DFT results

r²SCAN run on Mg5Zn (Cm) finished: Zn 3d electron count per atom (filled states) = 10, Zn 3d-band center vs. E_F (occupied states) = -7.52 eV
r²SCAN run on Sc8Zr4In (C2/m) finished: Sc 3d electron count per atom (filled states) = 1.8, Sc 3d-band center vs. E_F (occupied states) = -0.95 eV, Zr 4d electron count per atom (filled states) = 3.2, Zr 4d-band center vs. E_F (occupied states) = -1.09 eV, In 5s electron count per atom (filled states) = 1.2, In 5s-band center vs. E_F (occupied states) = -5.73 eV
r²SCAN run on Sc4AgAl3 (I4/mmm) finished: Sc 3d electron count per atom (filled states) = 1.9, Sc 3d-band center vs. E_F (occupied states) = -1.73 eV, Ag 4d electron count per atom (filled states) = 9.7, Ag 4d-band center vs. E_F (occupied states) = -5.25 eV, Al 3p electron count per atom (filled states) = 2.6, Al 3p-band center vs. E_F (occupied states) = -2.41 eV
r²SCAN run on Y5RhIr4 (P4/mmm, no. 123) finished: Y 4d electron count per atom (filled states) = 2.1, Y 4d-band center vs. E_F (occupied states) = -2.85 eV, Rh 4d electron count per atom (filled states) = 8.5, Rh 4d-band center vs. E_F (occupied states) = -2.42 eV, Ir 5d electron count per atom (filled states) = 8.1, Ir 5d-band center vs. E_F (occupied states) = -2.62 eV
r²SCAN run on GaSi64 (P-43m) finished: Ga 4s electron count per atom (filled states) = 1.4, Ga 4s-band center vs. E_F (occupied states) = -6.02 eV, Ga 4p electron count per atom (filled states) = 1.7, Ga 4p-band center vs. E_F (occupied states) = -8.23 eV, Si 3p electron count per atom (filled states) = 2.8, Si 3p-band center vs. E_F (occupied states) = -4.68 eV
r²SCAN run on RhZn2Ga (P63/mmc) finished: Ga 4p electron count per atom (filled states) = 2.6, Ga 4p-band center vs. E_F (occupied states) = -3.70 eV
r²SCAN run on ZrRh4Zn2Al (P4/mmm, no. 123) finished: Zr 4d electron count per atom (filled states) = 3.0, Zr 4d-band center vs. E_F (occupied states) = -3.08 eV, Rh 4d electron count per atom (filled states) = 8.5, Rh 4d-band center vs. E_F (occupied states) = -2.58 eV, Zn 3d electron count per atom (filled states) = 10, Zn 3d-band center vs. E_F (occupied states) = -7.06 eV
r²SCAN run on Ba9In3O2 (P-3m1, no. 164) finished: O 2p electron count per atom (filled states) = 5.3, O 2p-band center vs. E_F (occupied states) = -4.13 eV
r2SCAN+U run on TlSrNpBr6 (P-31c) finished: Br 4p electron count per atom (filled states) = 5.5, centroid of the occupied Br 4p PDOS (E_VBM = 0) = -2.30 eV
r²SCAN run on La2Rh3CuGa4 (P-4m2, no. 115) finished: Cu 3d electron count per atom (filled states) = 9.7, Cu 3d-band center vs. E_F (occupied states) = -3.36 eV, Ga 4s electron count per atom (filled states) = 1.2, Ga 4s-band center vs. E_F (occupied states) = -6.79 eV, Ga 4p electron count per atom (filled states) = 2.0, Ga 4p-band center vs. E_F (occupied states) = -2.83 eV
r²SCAN run on TaNb3Mo (P-1, no. 2) finished: Ta 5d electron count per atom (filled states) = 3.9, Ta 5d-band center vs. E_F (occupied states) = -1.83 eV, Nb 4d electron count per atom (filled states) = 4.2, Nb 4d-band center vs. E_F (occupied states) = -1.81 eV, Mo 4d electron count per atom (filled states) = 5.3, Mo 4d-band center vs. E_F (occupied states) = -1.94 eV
r2SCAN+rVV10 run on BaThSb2 (R-3m, no. 166) finished: Ba 5p electron count per atom (filled states) = 6.0, centroid of the occupied Ba 5p PDOS (E_VBM = 0) = -13.26 eV, Th 6d electron count per atom (filled states) = 2.5, Th 5f electron count per atom (filled states) = 0.5, centroid of the occupied Th 5f PDOS (E_VBM = 0) = -0.91 eV, Sb 5s electron count per atom (filled states) = 1.6
r2SCAN+rVV10 run on Tl2PdAs2Se6 (P-3, no. 147) finished: Tl 6s electron count per atom (filled states) = 1.9, centroid of the occupied Tl 6s PDOS (E_VBM = 0) = -4.71 eV, Tl 6p electron count per atom (filled states) = 1.0, Pd 4d electron count per atom (filled states) = 8.7, centroid of the occupied Pd 4d PDOS (E_VBM = 0) = -4.01 eV, As 4s electron count per atom (filled states) = 1.7
r2SCAN+U run on Co3O4 (Fd-3m) finished: Co 3d electron count per atom (filled states) = 7.2, centroid of the occupied Co 3d PDOS (E_VBM = 0) = -2.23 eV, O 2p electron count per atom (filled states) = 5.1, centroid of the occupied O 2p PDOS (E_VBM = 0) = -3.78 eV
r2SCAN+rVV10 run on La2PTe (R-3m) finished: La 5d electron count per atom (filled states) = 2.0, La 4f electron count per atom (filled states) = 0.2, La 4f-band center vs. E_F (occupied states) = -2.30 eV, P 3p electron count per atom (filled states) = 3.8, P 3p-band center vs. E_F (occupied states) = -2.62 eV, Te 5s electron count per atom (filled states) = 1.6
r²SCAN run on Sc2Ni12Si7 (P-3, no. 147) finished: Sc 3d electron count per atom (filled states) = 2.0, Sc 3d-band center vs. E_F (occupied states) = -2.56 eV, Ni 3d electron count per atom (filled states) = 8.9, Ni 3d-band center vs. E_F (occupied states) = -2.53 eV, Si 3p electron count per atom (filled states) = 3.1, Si 3p-band center vs. E_F (occupied states) = -4.38 eV